Calculated properties

Ni8Sn2Sb [Immm] / PET-OMat-S (machine-learned potential) / unit cell volume (Z = 2) 302.5 Å³
Ba2Os2Ir2B [Imm2] / r2SCAN meta-GGA / cell volume V 288.7 Å³ / number of formula units Z 2
monoclinic copper(II) fluoride [No. 14] / PET-OMat (a learned potential that was trained on PBE), at its own relaxed structure and not DFT's / cell volume V (Z = 2) 72.54 Å³ / volume per atom 12.09 Å³
CaRu₂SiP [No. 107] / revTPSS / unit cell volume (10 atoms) 161.2 Å³